First-principles data

Calculations on Ti6AuSb (Pm-3) with DFT (r2SCAN) yield a heat of formation of -0.4 eV per atom.

Calculations on Mg5InAl (P4/mmm) with DFT (r2SCAN) yield a heat of formation of 0.0 eV per atom.

Calculations on HgTaS2 (P6_3/mmc) with rev-vdW-DF2 yield a heat of formation of -0.8 eV per atom.

Calculations on FeNi3S4 (P-43m) with DFT (PBEsol) yield a heat of formation of -0.5 eV per atom.

With r2SCANh, we obtain for Sr7Mo4O19 (C2/m) a heat of formation of -2.8 eV per atom.

With DFT (r2SCAN), we obtain for Li2In(HPO4)(PO4) (P2_1) a heat of formation of -2.3 eV per atom.

With r2SCAN+U, we obtain for RbLiUCl6 (P-31c) a heat of formation of -2.2 eV per atom.

Calculations on rock-salt YS with DFT (r2SCAN) yield a heat of formation of -2.3 eV per atom.

Calculations on a random alloy of In0.75Ga0.25N (P63mc) with DFT (r2SCAN) yield a heat of formation of -0.2 eV per atom.

Calculations on double perovskite Cs2TlAgBr6 with rVV10 yield a heat of formation of -1.1 eV per atom.

With r2SCAN+rVV10, we obtain for La4SnSe2S (Imma) a heat of formation of -2.0 eV per atom.

Calculations on VSb2Se4 (C2/m) with r2SCAN+rVV10 yield a heat of formation of -0.5 eV per atom.

With PET-OMAD-S (machine-learned potential), we obtain for Mg4ScSe5 (I4/mmm) a heat of formation of -1.3 eV per atom.

With DFT (r2SCAN), we obtain for Pd2P2O7 (C2/c) a heat of formation of -1.6 eV per atom.

With DFT (r2SCAN), we obtain for ordered InP0.25Sb0.75 (Amm2) a heat of formation of -0.2 eV per atom.

Calculations on ScSn2Bi3 (Pm) (no spin) with r2SCAN+rVV10 yield a heat of formation of -0.2 eV per atom.

Calculations on VMnGa (I4mm) with DFT-LDA yield a heat of formation of -0.3 eV per atom.

With r2SCAN+rVV10, we obtain for NaBa4Sb3O (I4/mcm) a heat of formation of -1.6 eV per atom.

With r2SCAN+U, we obtain for MoO(PO4) (Cc) a heat of formation of -2.2 eV per atom.

Calculations on ordered InTe0.5Se2.5 (P2_12_12) with r2SCAN+rVV10 yield a heat of formation of -0.3 eV per atom.

Calculations on Pb3Lu2O6 (R-3c) with DFT (r2SCAN) yield a heat of formation of -2.3 eV per atom.

Calculations on Li2In2SiS6 (Cc) with HSE06+D3 yield a heat of formation of -1.0 eV per atom.

With DFT-LDA, we obtain for UCoGa (P-62m) (remark: doubtful: it includes the strain energy of another functional's geometry) a heat of formation of -0.3 eV per atom.

With r2SCAN+rVV10, we obtain for schiavinatoite (NbBO4) a heat of formation of -2.9 eV per atom.

With r2SCAN+rVV10, we obtain for Nb4GaC3 (P6_3/mmc) a heat of formation of -0.7 eV per atom.

Calculations on ordered Ba0.25Ca0.75Se (P6_3/mmc) with r2SCAN+rVV10 yield a heat of formation of -2.3 eV per atom.

With RPA@r2SCAN, we obtain for SrCaSi (F-43m) a heat of formation of -0.4 eV per atom.

With r2SCAN+rVV10, we obtain for PrTe2Se (Cmcm) a heat of formation of -1.4 eV per atom.

Calculations on BaBe4As3 (P4/mmm) with DFT (PBEsol) yield a heat of formation of -0.3 eV per atom.

With DFT (r2SCAN), we obtain for Rh2Ga13 (P-1) a heat of formation of -0.2 eV per atom.

Calculations on Ag3BiSe4 (P-43m) with hybrid DFT (HSE06) yield a heat of formation of -0.1 eV per atom.

With SCAN, we obtain for KBiSe2 (R-3m) a heat of formation of -0.8 eV per atom.